At the r2SCAN level, SrAl2O4 (Ama2) shows a ferroelectric switching barrier (upper bound) of 584 meV/atom, an intrinsic coercive field Ec (upper bound) of 230 MV/cm and an excess energy of the non-polar reference phase over the polar crystal of 584 meV/atom.

According to r2SCAN, hexagonal Co6UGe6 (P6/mmm, No. 191) has a Ge 4s PDOS per atom integrated over occupied states of 1.4, a centroid of the occupied Ge 4s PDOS (EF = 0) of -9.22 eV, a Ge 4p PDOS per atom integrated over occupied states of 2.7 and a centroid of the occupied Ge 4p PDOS (EF = 0) of -4.16 eV.

At the PBEsol level, trigonal GaIn2P3 (P3m1, No. 156) (-2.25% (0001) biaxial strain) shows a lowest optical phonon frequency at Γ (imaginary shown as negative) of 47.14 cm^-1, an orientation-averaged phonon thermal conductivity at 300 K of 31.68 W/(m·K), an in-plane (⊥ c) lattice thermal conductivity at 300 K of 32.40 W/(m·K), a c-axis lattice thermal conductivity at 300 K of 30.24 W/(m·K) and an average lattice thermal conductivity of the isotopically pure crystal at 300 K of 32.36 W/(m·K).

At the r2SCAN level, CoSi2 on CdSe(0001) shows a γ_int of 1.48 J/m^2.

At the r2SCAN level, hexagonal Al3Pd2Sc3 (P-62m, No. 189) shows an average partial charge on scandium by Bader partitioning of 1.54 e, an average partial charge on palladium by Bader partitioning of -1.89 e and an average partial charge on aluminum by Bader partitioning of -0.28 e.

At the r²SCAN+SOC level, holes in La2SnO2S3 (Pnma) shows a Seebeck coefficient S at T = 900 K and doping concentration 1e+18 cm⁻³ of 728 μV/K, a Seebeck coefficient S at T = 900 K and doping concentration 1e+19 cm⁻³ of 530 μV/K, a Seebeck coefficient S at T = 900 K and doping concentration 1e+20 cm⁻³ of 337 μV/K and a Seebeck coefficient S at T = 900 K and doping concentration 1e+21 cm⁻³ of 164 μV/K.

According to r²SCAN+rVV10, tetragonal ReK2RbO4 (I-4, No. 82) (-1.6% (001) biaxial strain) has a theoretical smallest valence-to-conduction band gap at the same k-point of 2.558 eV.

At the r2SCAN level, monoclinic KHPO3F (P21, No. 4) shows a K/μ of 2.33, a longitudinal elastic wave velocity (vl) of 3.85 km/s, a transverse elastic wave velocity vt of 2.01 km/s, an average speed of sound of 2.25 km/s, a θ_Debye of 279 K and a κL,min of 0.76 W/(m·K).

According to r2SCAN, tetragonal In7AuSr2 (P4mm, No. 99) has a ΔEf of -0.49 eV per atom.

According to r2SCAN, monoclinic CaSr4 (C2/m, No. 12) has a η of the EFG at Ca of 0.59.

According to r2SCAN, triclinic TiZr2O6 (P-1, No. 2) has a ρ_calc of 4.51 g/cm^3, a decomposition energy (negative if stable) of 55 meV/atom and a cohesion energy of 7.23 eV per atom.

According to r2SCAN, the 4H-SiC (000-1)/HfSi2 interface has a γ_int of 1.69 J/m^2.